Simulation summary

crystal & symmetry & case & functional & remark & result \\
\hline
HfO2 & Pca21 & As on O's site, site 4a at 0.13 0.43 0.36 & HSE06 & further charges may be stable & ZPL (h⁺ capture at q = -1) 3.42 eV \\
BaAgScSe$_{3}$ & No. 11 & substitutional Zr impurity at the Sc site & r2SCAN+rVV10 with HSE06 band edges & - & ZPL (h⁺ capture at q = 0) 1.21 eV; d$_{FC}$ (hole capture, initial charge state 0) 0.25 eV; mean phonon energy ħω for hole capture at q = 0 22 meV; S (Huang–Rhys, lower bound) for h⁺ capture at q = 0 11.2; classical energy barrier for hole capture by multiphonon emission at charge 0 0.92 eV; E$_{em}$ (radiative h⁺ capture, initial charge 0) 0.96 eV \\
Mo$_{2}$SeS$_{3}$ & No. 156 & substitutional Ni impurity at the Mo site, Wyckoff position 1b at (1/3, 2/3, 0.49) & r2SCAN+rVV10 with HSE06 band edges & - & ZPL (h⁺ capture at q = -1) 0.72 eV; d$_{FC}$ (hole capture, initial charge state -1) 0.08 eV; E$_{em}$ (radiative h⁺ capture, initial charge -1) 0.64 eV; emission FWHM at 300 K for hole capture in charge state -1 0.15 eV \\
Ba2MgAs2 & Cmc21 & As vacancy, site 4a at 0 0.44 0.8 & r2SCAN+rVV10 with HSE06 band edges & - & zero-phonon energy for electron capture at a centre of charge +2 0.76 eV; relaxation energy E$_{rel}$ (electron capture, initial charge +2) 0.23 eV; mean phonon energy E$_{ph}$ for capture of an electron by the +2 charge state 19 meV; S (Huang–Rhys, lower bound) for e⁻ capture at q = +2 11.9; classical barrier for electron capture by multiphonon emission at a center of charge +2 0.31 eV; vertical emission energy for radiative electron capture by the +2 state 0.53 eV \\
Bi2MgSe4 & R-3m & Sn on Bi's site & r2SCAN+rVV10 with HSE06 band edges & further charges may be stable & zero-phonon energy for electron capture at a centre of charge 0 0.81 eV; relaxation energy E$_{rel}$ (electron capture, initial charge 0) 0.33 eV; mean phonon energy E$_{ph}$ for capture of an electron by the 0 charge state 19 meV; S (Huang–Rhys, lower bound) for e⁻ capture at q = 0 17.2; classical barrier for electron capture by multiphonon emission at a center of charge 0 0.17 eV; vertical emission energy for radiative electron capture by the 0 state 0.48 eV \\
M-yttrium tantalate & - & Y antisite on the Ta site & r2SCAN with HSE06 band edges & further charges may be stable & zero-phonon energy for electron capture at a centre of charge -1 4.12 eV; relaxation energy E$_{rel}$ (electron capture, initial charge -1) 1.09 eV; mean phonon energy E$_{ph}$ for capture of an electron by the -1 charge state 50 meV; S (Huang–Rhys, lower bound) for e⁻ capture at q = -1 21.8; classical barrier for electron capture by multiphonon emission at a center of charge -1 2.11 eV; vertical emission energy for radiative electron capture by the -1 state 3.03 eV \\
HgZn$_{2}$S$_{3}$ & No. 43 & Hg vacancy & r2SCAN with HSE06 band edges & - & zero-phonon energy for electron capture at a centre of charge -1 1.29 eV; relaxation energy E$_{rel}$ (electron capture, initial charge -1) 0.36 eV; mean phonon energy E$_{ph}$ for capture of an electron by the -1 charge state 24 meV; S (Huang–Rhys, lower bound) for e⁻ capture at q = -1 14.8; classical barrier for electron capture by multiphonon emission at a center of charge -1 0.60 eV; vertical emission energy for radiative electron capture by the -1 state 0.93 eV \\
K$_{2}$Au$_{2}$SnS$_{4}$ & No. 2 & substitutional N impurity at the S site, crystallographic site 2i, (x, y, z) = (0.28, 0.41, 0.78) & r2SCAN+rVV10 with HSE06 band edges & - & ZPL (h⁺ capture at q = -1) 1.51 eV; d$_{FC}$ (hole capture, initial charge state -1) 0.48 eV; mean phonon energy ħω for hole capture at q = -1 34 meV; S (Huang–Rhys, lower bound) for h⁺ capture at q = -1 14.3; classical energy barrier for hole capture by multiphonon emission at charge -1 0.54 eV; E$_{em}$ (radiative h⁺ capture, initial charge -1) 1.03 eV \\
C6H4CsNO3 & P21/c & Cs vacancy & r2SCAN+rVV10 with HSE06 band edges & further charges may be stable & zero-phonon energy for electron capture at a centre of charge 0 2.42 eV; relaxation energy E$_{rel}$ (electron capture, initial charge 0) 1.02 eV; mean phonon energy E$_{ph}$ for capture of an electron by the 0 charge state 99 meV; classical barrier for electron capture by multiphonon emission at a center of charge 0 0.47 eV; vertical emission energy for radiative electron capture by the 0 state 1.39 eV; emission FWHM at 300 K for electron capture in charge state 0 0.77 eV \\
double perovskite calcium magnesium tungstate & - & interstitial H atom & r2SCAN with HSE06 band edges & further charges may be stable & ZPL (h⁺ capture at q = 0) 3.81 eV; d$_{FC}$ (hole capture, initial charge state 0) 1.04 eV; mean phonon energy ħω for hole capture at q = 0 81 meV; S (Huang–Rhys, lower bound) for h⁺ capture at q = 0 12.9; classical energy barrier for hole capture by multiphonon emission at charge 0 1.84 eV; E$_{em}$ (radiative h⁺ capture, initial charge 0) 2.77 eV \\
HgCd$_{3}$Se$_{4}$ & No. 31 & Se antisite on the Hg site & r2SCAN+rVV10 with HSE06 band edges & - & zero-phonon energy for electron capture at a centre of charge +1 0.83 eV; relaxation energy E$_{rel}$ (electron capture, initial charge +1) 0.61 eV; mean phonon energy E$_{ph}$ for capture of an electron by the +1 charge state 16 meV; S (Huang–Rhys, lower bound) for e⁻ capture at q = +1 37.9; classical barrier for electron capture by multiphonon emission at a center of charge +1 0.02 eV \\
Mg$_{2}$CdZnO$_{4}$ & No. 121 & substitutional Li impurity at the Zn site & r2SCAN with HSE06 band edges & further charges may be stable & zero-phonon energy for electron capture at a centre of charge 0 1.86 eV; relaxation energy E$_{rel}$ (electron capture, initial charge 0) 0.86 eV; mean phonon energy E$_{ph}$ for capture of an electron by the 0 charge state 52 meV; S (Huang–Rhys, lower bound) for e⁻ capture at q = 0 16.5; classical barrier for electron capture by multiphonon emission at a center of charge 0 0.30 eV; vertical emission energy for radiative electron capture by the 0 state 1.01 eV \\
Ag$_{2}$Zr(SeO$_{3}$)$_{2}$F$_{2}$ & No. 64 & O vacancy, Wyckoff site 16g, x = 0.18, y = 0.07, z = 0.49 & r2SCAN with HSE06 band edges & further charges may be stable & zero-phonon energy for electron capture at a centre of charge +1 2.08 eV; relaxation energy E$_{rel}$ (electron capture, initial charge +1) 0.89 eV; mean phonon energy E$_{ph}$ for capture of an electron by the +1 charge state 51 meV; classical barrier for electron capture by multiphonon emission at a center of charge +1 0.40 eV; vertical emission energy for radiative electron capture by the +1 state 1.19 eV; emission FWHM at 300 K for electron capture in charge state +1 0.58 eV \\
ScGa7N8 & Cm & C on N's site, site 2a at 0.69 0 0.0 & r2SCAN with HSE06 band edges & further charges may be stable & zero-phonon energy for electron capture at a centre of charge 0 2.26 eV; relaxation energy E$_{rel}$ (electron capture, initial charge 0) 0.33 eV; mean phonon energy E$_{ph}$ for capture of an electron by the 0 charge state 62 meV; vertical emission energy for radiative electron capture by the 0 state 1.93 eV \\
orthorhombic BaCaO2 & No. 62 & K(Ba) & r2SCAN with HSE06 band edges & further charges may be stable & zero-phonon energy for electron capture at a centre of charge 0 3.49 eV; relaxation energy E$_{rel}$ (electron capture, initial charge 0) 0.78 eV; mean phonon energy E$_{ph}$ for capture of an electron by the 0 charge state 43 meV; S (Huang–Rhys, lower bound) for e⁻ capture at q = 0 18.1; classical barrier for electron capture by multiphonon emission at a center of charge 0 2.37 eV; vertical emission energy for radiative electron capture by the 0 state 2.72 eV \\
calcium selenogallate (CaGa$_{2}$Se$_{4}$) & No. 97 & Se antisite on the Ga site & r2SCAN+rVV10 with HSE06 band edges & further charges may be stable & zero-phonon energy for electron capture at a centre of charge 0 1.18 eV; relaxation energy E$_{rel}$ (electron capture, initial charge 0) 0.51 eV; mean phonon energy E$_{ph}$ for capture of an electron by the 0 charge state 19 meV; S (Huang–Rhys, lower bound) for e⁻ capture at q = 0 26.3; classical barrier for electron capture by multiphonon emission at a center of charge 0 0.22 eV; vertical emission energy for radiative electron capture by the 0 state 0.67 eV \\